Simulation summary

r2SCAN meta-GGA gives CrMn2ZnN in P4/mmm a Cr–N nearest-neighbor distance of 1.94 Å, a Mn–N nearest-neighbor distance of 1.99 Å and a Mn–Zn nearest-neighbor distance of 2.78 Å.

DFT (PBEsol) predicts that tetragonal CaAg5In in I-4m2 has a D(E) averaged from about 0.2 eV below to about 0.2 eV above E_F of 0.371 states/eV per atom.